DFT results

r²SCAN+rVV10 with HSE06 band edges predicts that bismuth-site europium in rhombohedral bismuth iodide (remark: further charges may be stable) has a ZPL (e⁻ capture at q = 0) of 1.81 eV, a reorganization energy for electron capture by the q = 0 defect of 0.30 eV, a mean phonon energy of the q → q − 1 electron-capture transition with q = 0 of 13 meV, a lower limit on the Huang–Rhys factor for electron capture by a center of charge 0 of 22.9, a classical ΔEb for nonradiative electron capture at charge 0 of 1.89 eV and an emission maximum assuming radiative electron capture by a center of charge 0 of 1.51 eV.
r²SCAN with HSE06 band edges predicts that oxygen-site phosphorus in monoclinic hafnium dioxide (site 4e at 0.43 0.17 0.66) (remark: further charges may be stable) has a ZPL for capture of a valence-band hole (initial charge state -1) of 3.23 eV, a mean phonon energy Eph for capture of a hole by the -1 charge state of 55 meV and a PL peak position for radiative hole capture by the -1 charge state of 2.24 eV.
r²SCAN with HSE06 band edges predicts that oxygen-site chlorine in smithsonite (zinc carbonate) (R-3c) has a ZPL for capture of a valence-band hole (initial charge state -1) of 3.73 eV, a relaxation energy E_rel (hole capture, initial charge -1) of 2.08 eV, a mean phonon energy Eph for capture of a hole by the -1 charge state of 60 meV, a classical barrier height Eb for nonradiative h⁺ capture at q = -1 of 0.33 eV, a PL peak position for radiative hole capture by the -1 charge state of 1.65 eV and an emission FWHM at room temperature for hole capture in charge state -1 of 0.92 eV.
r²SCAN with HSE06 band edges gives the sulfur self-interstitial in ordered Mg0.75Hg0.25S (Pmn21) (remark: further charges may be stable) a ZPL for capture of a valence-band hole (initial charge state -2) of 2.33 eV, a relaxation energy E_rel (hole capture, initial charge -2) of 0.64 eV, a mean phonon energy Eph for capture of a hole by the -2 charge state of 22 meV, a lower-bound Huang-Rhys factor for capture of a hole by the defect with charge -2 of 28.6, a classical barrier height Eb for nonradiative h⁺ capture at q = -2 of 1.10 eV and a PL peak position for radiative hole capture by the -2 charge state of 1.68 eV.
r²SCAN with HSE06 band edges gives Sm on Cu's site in 2H-CuAlO2 (P63/mmc) a ZPL for capture of a valence-band hole (initial charge state +1) of 2.33 eV, a relaxation energy E_rel (hole capture, initial charge +1) of 0.38 eV, a mean phonon energy Eph for capture of a hole by the +1 charge state of 82 meV, a lower-bound Huang-Rhys factor for capture of a hole by the defect with charge +1 of 4.6, a classical barrier height Eb for nonradiative h⁺ capture at q = +1 of 2.51 eV and a PL peak position for radiative hole capture by the +1 charge state of 1.95 eV.
r²SCAN with HSE06 band edges gives oxygen-site fluorine in double perovskite tricalcium tungstate (site 4e at 0.26 0.73 0.43) (remark: further charges may be stable) a ZPL for capture of a valence-band hole (initial charge state 0) of 3.87 eV, a relaxation energy E_rel (hole capture, initial charge 0) of 1.02 eV, a mean phonon energy Eph for capture of a hole by the 0 charge state of 83 meV, a lower-bound Huang-Rhys factor for capture of a hole by the defect with charge 0 of 12.3, a classical barrier height Eb for nonradiative h⁺ capture at q = 0 of 1.99 eV and a PL peak position for radiative hole capture by the 0 charge state of 2.85 eV.
r²SCAN with HSE06 band edges gives Li on Zn's site in Zn2SnO4 (Cmmm) (remark: further charges may be stable) a ZPL (e⁻ capture at q = 0) of 1.40 eV, a reorganization energy for electron capture by the q = 0 defect of 0.92 eV, a mean phonon energy of the q → q − 1 electron-capture transition with q = 0 of 49 meV, a lower limit on the Huang–Rhys factor for electron capture by a center of charge 0 of 18.6 and a classical ΔEb for nonradiative electron capture at charge 0 of 0.06 eV.
r²SCAN with HSE06 band edges predicts that Pt vacancy in Sr3ZnPtO6 (R-3c) (remark: further charges may be stable) has a ZPL (e⁻ capture at q = -3) of 2.69 eV, a reorganization energy for electron capture by the q = -3 defect of 0.89 eV, a mean phonon energy of the q → q − 1 electron-capture transition with q = -3 of 68 meV, a lower limit on the Huang–Rhys factor for electron capture by a center of charge -3 of 13.1, a classical ΔEb for nonradiative electron capture at charge -3 of 0.91 eV and an emission maximum assuming radiative electron capture by a center of charge -3 of 1.80 eV.
r²SCAN with HSE06 band edges predicts that oxygen-site nitrogen in La2ZnPdO6 (P21/c) (site 4e at 0.26 0.71 0.04) has a ZPL for capture of a valence-band hole (initial charge state -1) of 2.01 eV, a relaxation energy E_rel (hole capture, initial charge -1) of 0.50 eV, a mean phonon energy Eph for capture of a hole by the -1 charge state of 45 meV, a lower-bound Huang-Rhys factor for capture of a hole by the defect with charge -1 of 11.1, a classical barrier height Eb for nonradiative h⁺ capture at q = -1 of 1.14 eV and a PL peak position for radiative hole capture by the -1 charge state of 1.51 eV.
r²SCAN with HSE06 band edges predicts that W on Sb's site in AlSnSbO6 (P-31c) (remark: further charges may be stable) has a ZPL for capture of a valence-band hole (initial charge state 0) of 3.05 eV, a relaxation energy E_rel (hole capture, initial charge 0) of 0.74 eV, a mean phonon energy Eph for capture of a hole by the 0 charge state of 87 meV, a lower-bound Huang-Rhys factor for capture of a hole by the defect with charge 0 of 8.5, a classical barrier height Eb for nonradiative h⁺ capture at q = 0 of 1.80 eV and a PL peak position for radiative hole capture by the 0 charge state of 2.31 eV.
r²SCAN with HSE06 band edges predicts that potassium-site calcium in α-potassium hydrogen fluoride (I4/mcm) (remark: further charges may be stable) has a ZPL for capture of a valence-band hole (initial charge state 0) of 8.62 eV, a relaxation energy E_rel (hole capture, initial charge 0) of 1.93 eV, a mean phonon energy Eph for capture of a hole by the 0 charge state of 96 meV, a lower-bound Huang-Rhys factor for capture of a hole by the defect with charge 0 of 20.1, a classical barrier height Eb for nonradiative h⁺ capture at q = 0 of 5.81 eV and a PL peak position for radiative hole capture by the 0 charge state of 6.69 eV.
hybrid DFT (HSE06) predicts that the oxygen self-interstitial in lithiowodginite (LiTa3O8) has a ZPL (e⁻ capture at q = +1) of 3.10 eV, a reorganization energy for electron capture by the q = +1 defect of 1.56 eV, an emission maximum assuming radiative electron capture by a center of charge +1 of 1.54 eV and an emission FWHM at room temperature for electron capture in charge state +1 of 0.89 eV.
hybrid DFT (HSE06) predicts that an yttrium monovacancy in yttrium orthoaluminate perovskite has a ZPL (e⁻ capture at q = -2) of 5.93 eV, a reorganization energy for electron capture by the q = -2 defect of 1.31 eV, a mean phonon energy of the q → q − 1 electron-capture transition with q = -2 of 67 meV, a lower limit on the Huang–Rhys factor for electron capture by a center of charge -2 of 19.6, a classical ΔEb for nonradiative electron capture at charge -2 of 4.06 eV and an emission maximum assuming radiative electron capture by a center of charge -2 of 4.62 eV.
r²SCAN+rVV10 with HSE06 band edges gives the selenium self-interstitial in ordered Mg0.5Hg0.5Se (P3m1) a ZPL (e⁻ capture at q = +1) of 0.73 eV, a reorganization energy for electron capture by the q = +1 defect of 0.37 eV, an emission maximum assuming radiative electron capture by a center of charge +1 of 0.36 eV and an emission FWHM at room temperature for electron capture in charge state +1 of 0.33 eV.
r²SCAN with HSE06 band edges predicts that magnesium-site chromium in BaMgAsF (P4/nmm) has a ZPL for capture of a valence-band hole (initial charge state -1) of 1.31 eV, a relaxation energy E_rel (hole capture, initial charge -1) of 0.50 eV, a mean phonon energy Eph for capture of a hole by the -1 charge state of 22 meV and a PL peak position for radiative hole capture by the -1 charge state of 0.81 eV.
r²SCAN with HSE06 band edges gives N on O's site in LaV2O6(IO3) (Pbcm) (site 4d at 0.46 0.78 0.25) (remark: further charges may be stable) a ZPL (e⁻ capture at q = 0) of 2.30 eV, a reorganization energy for electron capture by the q = 0 defect of 0.96 eV, a mean phonon energy of the q → q − 1 electron-capture transition with q = 0 of 66 meV, a lower limit on the Huang–Rhys factor for electron capture by a center of charge 0 of 14.5, a classical ΔEb for nonradiative electron capture at charge 0 of 0.47 eV and an emission maximum assuming radiative electron capture by a center of charge 0 of 1.35 eV.